First-principles data

- BiFeO3 (P4mm), +3% uniaxial strain along [100]: HSE06 maximum atom-resolved spin moment 4.086 μB [experimental value: unstrained BiFeO3 (perovskite, R3c): ordered moment 3.7 μB (for Fe, neutron diffraction)]
- monoclinic vanadium(IV) oxychloride (VOCl2) (#12): r2SCAN+rVV10 maximum atom-resolved spin moment 1.077 μB
- monoclinic CsCr5Se8 (#12), P = 1 GPa: PBEsol maximum atom-resolved spin moment 2.945 μB
- monoclinic ordered TiSi0.25Ge0.75 (#8), at the lattice parameters of Sn4SiGe3: HISS maximum atom-resolved spin moment 1.037 μB
- monoclinic Hf2MoO6 (#12): HSE06 maximum atom-resolved spin moment 1.791 μB
- ZrTiSnS6, Br substituting for S (site 1 of 2) in a sheet, 1-in-24 replacement: TM maximum atom-resolved spin moment 0.129 μB
- tetragonal MnGe4S5 (#79), spins antiparallel between neighbouring (110) planes: CAM-B3LYP maximum atom-resolved spin moment 4.504 μB
- hexagonal Mn3Sn (#194), (0001) surface plane, d_slab = 4.2 Å: PBEsol maximum atom-resolved spin moment 2.383 μB